1. In2Al2P3As (Amm2): DFT-PBE unit cell volume 386.0 Å³, number of atoms in the cell 16